Calculated properties

[r2SCAN+rVV10] As2SeTe2 in R-3m: constant-volume heat capacity (Cv, 50 K) = 64.0 J/(mol K), constant-volume heat capacity (Cv, 100 K) = 101.0 J/(mol K), constant-volume heat capacity (Cv, 200 K) = 118.0 J/(mol K), constant-volume heat capacity (Cv, 298 K) = 121.5 J/(mol K), constant-volume heat capacity (Cv, 600 K) = 124.0 J/(mol K), constant-volume heat capacity (Cv, 1000 K) = 124.5 J/(mol K)
[r2SCAN+rVV10] KOH·4H2O in P2_1/c: constant-volume heat capacity (Cv, 50 K) = 42 J/(mol K), constant-volume heat capacity (Cv, 100 K) = 90 J/(mol K), constant-volume heat capacity (Cv, 200 K) = 142 J/(mol K), constant-volume heat capacity (Cv, 298 K) = 178 J/(mol K), constant-volume heat capacity (Cv, 600 K) = 244 J/(mol K), constant-volume heat capacity (Cv, 1000 K) = 288 J/(mol K)
[r2SCAN+rVV10] FLaSe in Pnma: constant-volume heat capacity (Cv, 50 K) = 26.1 J/(mol K), constant-volume heat capacity (Cv, 100 K) = 49.2 J/(mol K), constant-volume heat capacity (Cv, 200 K) = 65.4 J/(mol K), constant-volume heat capacity (Cv, 298 K) = 70.2 J/(mol K), constant-volume heat capacity (Cv, 600 K) = 73.5 J/(mol K), constant-volume heat capacity (Cv, 1000 K) = 74.4 J/(mol K)
[r²SCAN] SrCuSi4O10 in P4/ncc: constant-volume heat capacity (Cv, 50 K) = 46 J/(mol K), constant-volume heat capacity (Cv, 100 K) = 107 J/(mol K), constant-volume heat capacity (Cv, 200 K) = 200 J/(mol K), constant-volume heat capacity (Cv, 298 K) = 259 J/(mol K), constant-volume heat capacity (Cv, 600 K) = 344 J/(mol K), constant-volume heat capacity (Cv, 1000 K) = 376 J/(mol K)
[r2SCAN+rVV10] minyulite (KAl2(PO4)2(OH)·4H2O): constant-volume heat capacity (Cv, 50 K) = 40 J/(mol K), constant-volume heat capacity (Cv, 100 K) = 124 J/(mol K), constant-volume heat capacity (Cv, 200 K) = 262 J/(mol K), constant-volume heat capacity (Cv, 298 K) = 351 J/(mol K), constant-volume heat capacity (Cv, 600 K) = 494 J/(mol K), constant-volume heat capacity (Cv, 1000 K) = 567 J/(mol K)
[r²SCAN] Sr2ZnGe2O7 in P-421m: constant-volume heat capacity (Cv, 50 K) = 53 J/(mol K), constant-volume heat capacity (Cv, 100 K) = 118 J/(mol K), constant-volume heat capacity (Cv, 200 K) = 192 J/(mol K), constant-volume heat capacity (Cv, 298 K) = 232 J/(mol K), constant-volume heat capacity (Cv, 600 K) = 277 J/(mol K), constant-volume heat capacity (Cv, 1000 K) = 290 J/(mol K)
[r²SCAN] AgAlO2 in P63/mmc: constant-volume heat capacity (Cv, 50 K) = 10.8 J/(mol K), constant-volume heat capacity (Cv, 100 K) = 26.4 J/(mol K), constant-volume heat capacity (Cv, 200 K) = 55.2 J/(mol K), constant-volume heat capacity (Cv, 298 K) = 72.8 J/(mol K), constant-volume heat capacity (Cv, 600 K) = 91.2 J/(mol K), constant-volume heat capacity (Cv, 1000 K) = 96.4 J/(mol K)
[r2SCAN+rVV10] sodium gallium telluride NaGaTe2 in I4/mcm: constant-volume heat capacity (Cv, 50 K) = 50.0 J/(mol K), constant-volume heat capacity (Cv, 100 K) = 78.8 J/(mol K), constant-volume heat capacity (Cv, 200 K) = 93.2 J/(mol K), constant-volume heat capacity (Cv, 298 K) = 96.8 J/(mol K), constant-volume heat capacity (Cv, 600 K) = 99.2 J/(mol K), constant-volume heat capacity (Cv, 1000 K) = 99.6 J/(mol K)